Computed values

Calculations on AlTi3C (Pm-3m) with HSEsol (remark: without LO-TO splitting) yield a highest optical phonon frequency at Γ of 737 cm^-1.
Calculations on NiYSi (Pnma) with r2SCAN (remark: without LO-TO splitting) yield a highest optical phonon frequency at Γ of 340 cm^-1.
Calculations on GeBr2F10 (P2_1/c) with r2SCAN+rVV10 (remark: without LO-TO splitting) yield a highest optical phonon frequency at Γ of 720 cm^-1.
With HSE06, we obtain for AlPtMg2 (P6_3/mmc) (remark: without LO-TO splitting) a highest optical phonon frequency at Γ of 338 cm^-1.
Calculations on Pb4CGe3 (P-4m2) with HSE06 (remark: without LO-TO splitting) yield a highest optical phonon frequency at Γ of 405 cm^-1.
With r2SCAN, we obtain for Ir3ThB2 (P6/mmm) (remark: without LO-TO splitting) a highest optical phonon frequency at Γ of 582 cm^-1.
Calculations on Rb2MoO4 (C2/m) with r2SCAN (remark: without LO-TO splitting) yield a highest optical phonon frequency at Γ of 906 cm^-1.
With PET-OMat-S (machine-learned potential), we obtain for Ca2AlSi3 (Imm2) (remark: without LO-TO splitting) a highest optical phonon frequency at Γ of 443 cm^-1.
Calculations on VMgY2O6 (P2_1/c) with r2SCAN+U (remark: without LO-TO splitting) yield a highest optical phonon frequency at Γ of 705 cm^-1.
With PET-MAD-S 1.6 (machine-learned potential), we obtain for TlGaMgSe2Te2 (C2) (+3% shear strain between [001] and [010]) (remark: without LO-TO splitting) a highest optical phonon frequency at Γ of 265 cm^-1.
Calculations on Cd3Hg3Se2Te4 (Cm) (+2.4% uniaxial strain along [010]) with r2SCAN (remark: without LO-TO splitting) yield a highest optical phonon frequency at Γ of 172 cm^-1.
With HSE06, we obtain for Ga2InGe (P4/mmm) (remark: without LO-TO splitting) a highest optical phonon frequency at Γ of 138 cm^-1.
Calculations on ScAu2In (Fm-3m) with r2SCAN (remark: without LO-TO splitting) yield a highest optical phonon frequency at Γ of 179 cm^-1.
With PBEsol, we obtain for ZrIrCu (Cmcm) (remark: without LO-TO splitting) a highest optical phonon frequency at Γ of 238 cm^-1.
With r2SCAN+U, we obtain for double perovskite CrFeLa2O6 (P2_1/c) (remark: without LO-TO splitting) a highest optical phonon frequency at Γ of 694 cm^-1.
With r2SCAN+rVV10, we obtain for C5H6AgClN2O4 (P-1) (remark: without LO-TO splitting) a highest optical phonon frequency at Γ of 3509 cm^-1.
With HSE06, we obtain for PbHgK2O4 (P2/m) (remark: without LO-TO splitting) a highest optical phonon frequency at Γ of 484 cm^-1.
Calculations on MoY3O7 (C222_1) with r2SCAN+U (remark: has imaginary modes; without LO-TO splitting) yield a highest optical phonon frequency at Γ of 814 cm^-1.
With PET-MAD-S 1.6 (machine-learned potential), we obtain for PbZr5C3Ge3 (P3m1) (remark: without LO-TO splitting) a highest optical phonon frequency at Γ of 636 cm^-1.
Calculations on gadolinium thiophosphate (GdPS4) (I4_1/acd) with r2SCAN (remark: without LO-TO splitting) yield a highest optical phonon frequency at Γ of 597 cm^-1.
With PET-OMat-S (machine-learned potential), we obtain for PdRhMg4Ge2 (P-6m2) (remark: without LO-TO splitting) a highest optical phonon frequency at Γ of 303 cm^-1.
With r2SCAN, we obtain for Zn2Sr2O2SeS (P3m1) (remark: without LO-TO splitting) a highest optical phonon frequency at Γ of 610 cm^-1.
With r2SCAN+rVV10, we obtain for HoNa3Cl6 (P2_1/c) (remark: without LO-TO splitting) a highest optical phonon frequency at Γ of 280 cm^-1.
With r2SCAN, we obtain for CsCl-type ruthenium monosilicide (Pm-3m) (+2.25% shear strain between [110] and [001]) (remark: without LO-TO splitting) a highest optical phonon frequency at Γ of 264 cm^-1.